DFT results

Task: estimate the r2SCAN+U result for VOF [Pmn21].
Answer: m*_h,∥c 1.3 m0, a-axis hole effective mass 2.1 m0 and hole effective mass along the b axis 6.4 m0

Task: estimate the r2SCAN meta-GGA result for IrF4 [Fdd2].
Answer: hole effective mass along the b axis 4.5 m0 and a-axis hole effective mass 8.8 m0

Q: What does r2SCAN+rVV10 give for C3H7ClOSn [P2_1/c]?
A: The hole band mass in a direction inclined at 2° to [001] is 2.6 m0, the hole effective mass along the b axis is 7.7 m0 and the m_h* (2° from a*) is 9.1 m0.

Task: estimate the r2SCAN meta-GGA result for VS [P63/mmc].
Answer: effective mass of holes in the a–b plane 3.1 m0 and m*_h,∥c 5.9 m0

Q: What does r2SCAN+rVV10 give for PrRbS2 [R-3m]?
A: The effective mass of holes in the a–b plane is 0.70 m0 and the m*_h,∥c is 3.6 m0.

Task: estimate the r2SCAN meta-GGA result for KCuPO4 (potassium copper phosphate) [P2_1].
Answer: hole effective mass along the b axis 27 m0

Task: estimate the r2SCAN+rVV10 result for Ag2K3RbSb2 [Pm].
Answer: hole effective mass m_h* at 3° from the (001) normal 2.1 m0, hole effective mass along the b axis 2.3 m0 and valence-band hole effective mass at an angle of 3° to a 3.2 m0

Task: estimate the r2SCAN+rVV10 result for Rb2SiOSe2 [C2/m].
Answer: valence-band hole effective mass at an angle of 6° to a 2.7 m0, hole effective mass m_h* at 6° from the (001) normal 5.0 m0 and hole effective mass along the b axis 5.3 m0

Task: estimate the r2SCAN+rVV10 result for C12H10CuN2O8 [P-1].
Answer: valence-band hole effective mass at an angle of 4° to a 2.2 m0 and hole effective mass at 4° from the normal to the ac plane 22 m0

Task: estimate the r2SCAN meta-GGA result for ScCe2LiS5 [Cmc2_1].
Answer: a-axis hole effective mass 14 m0 and m*_h,∥c 27 m0

Q: What does r2SCAN meta-GGA give for Sr2As2O7 (strontium pyroarsenate) [C2/m]?
A: The hole effective mass along the b axis is 2.5 m0, the hole effective mass perpendicular to the ab plane is 3.5 m0 and the a-axis hole effective mass is 10 m0.

Q: What does r2SCAN meta-GGA give for CuYS2 [P3m1]?
A: The effective mass of holes in the a–b plane is 0.64 m0 and the m*_h,∥c is 1.2 m0.

Task: estimate the r2SCAN meta-GGA result for Eu2C3O9 [C2].
Answer: valence-band hole effective mass at an angle of 17° to a 6.4 m0, hole effective mass along the b axis 13 m0 and hole effective mass m_h* at 17° from the (001) normal 16 m0

Q: What does r2SCAN+rVV10 give for C3H9AlCl3P [P2_1/m]?
A: The m*_h,∥c is 0.79 m0, the hole effective mass along a* is 20 m0 and the hole effective mass along the b axis is 22 m0.

Q: What does r2SCAN meta-GGA give for Sc2BaS4 [Cmcm]?
A: The a-axis hole effective mass is 0.86 m0, the m*_h,∥c is 0.90 m0 and the hole effective mass along the b axis is 1.1 m0.

Task: estimate the r2SCAN+rVV10 result for (C4H6O2N2)(C2H2O4)·2H2O [P-1].
Answer: effective hole mass 22° away from the [1−11] direction 7.5 m0 and valence-band hole effective mass at an angle of 13° to a 18 m0

Task: estimate the r2SCAN+rVV10 result for HgTeCl [C2/m].
Answer: hole effective mass along the b axis 0.11 m0, m_h* (10° from a*) 0.87 m0 and hole band mass in a direction inclined at 10° to [001] 4.6 m0

Task: estimate the r2SCAN+rVV10 result for SiAsCl [R3m].
Answer: effective mass of holes in the a–b plane 0.35 m0 and m*_h,∥c 24 m0

Q: What does r2SCAN+rVV10 give for SnSc2K2Se6 [C2/m]?
A: The hole effective mass along the b axis is 0.51 m0, the a-axis hole effective mass is 0.75 m0 and the hole effective mass perpendicular to the ab plane is 20 m0.

Task: estimate the r2SCAN+U+rVV10 result for C4H14N2O10Te2V2 [P-1].
Answer: effective hole mass 7° away from the [1−10] direction 2.6 m0 and hole effective mass along [110] 3.1 m0

Q: What does r2SCAN meta-GGA give for RbKCl2F2 [I4mm]?
A: The effective mass of holes in the a–b plane is 2.4 m0.

Q: What does r2SCAN+rVV10 give for CH3N2ORb [Pbca]?
A: The hole effective mass along the b axis is 3.8 m0 and the a-axis hole effective mass is 26 m0.

Task: estimate the r2SCAN meta-GGA result for Ti2YKO6 [C2/c].
Answer: valence-band hole effective mass at an angle of 15° to a 2.4 m0, hole effective mass along the b axis 2.6 m0 and hole effective mass m_h* at 15° from the (001) normal 4.8 m0

Q: What does r2SCAN+rVV10 give for PuTlGeS4 [P-1]?
A: The hole effective mass at 15° from the normal to the ac plane is 13 m0 and the valence-band hole effective mass at an angle of 15° to a is 47 m0.